According to PET-OMat-S (machine-learned potential), SnSc$_2$ [I4/mmm] (remark: doubtful: it relaxed to a cell whose proportions differ from the given one's by over 8%) has a volume of the conventional unit cell of 139.1 Å³, a number of atoms in the cell of 6 and a volume per atom of 23.19 Å³.

At the PBEsol level, AlCoRuHf [F$\bar{4}$3m] shows a cell volume of 225.6 Å³ and a number of formula units Z of 4.

At the PET-MAD-S 1.6 (machine-learned potential) level, Bi$_3$Al$_3$Pd [I4mm] shows a cell volume of 313.4 Å³ and a number of formula units Z of 2.

According to r2SCAN+rVV10, ZnCaO$_2$ [P$\bar{4}$m2] has a cell volume (4 atoms) of 50.70 Å³ and a volume per atom of 12.67 Å³.

According to PET-OMAD-S (machine-learned potential), CsPdCl3 [Ibam] has a unit cell volume (40 atoms) of 1238 Å³ and a volume per atom of 30.95 Å³.

According to r²SCAN, AlFeO$_3$ [R3c] has a unit cell volume (hexagonal axes, Z = 6) of 276.3 Å³.

According to r²SCAN, Yb4Mg4Fe3H22 [P-43m] has a volume of the unit cell of 283.8 Å³ and a number of atoms in the cell of 33.

According to PBEsol, TaRuCu2 [I4/mmm] has a conventional cell volume (Z = 2) of 106.8 Å³.

According to BLYP, Hg$_3$CdZnSTe$_4$ [Cm] has a volume of the unit cell (20 atoms) of 714.5 Å³.

According to r2SCAN+rVV10, NiBTe3 [Pnnm] has a unit-cell volume of 430.2 Å³ and a number of atoms in the cell of 20.

According to MACE-MPA-0 (machine-learned potential), CdCuGe2P3As [P1] has a cell volume (Z = 1) of 174.1 Å³.

According to PBE+D3(BJ), AlTlInAs$_3$ [Cm] has a unit cell volume (12 atoms) of 326.9 Å³.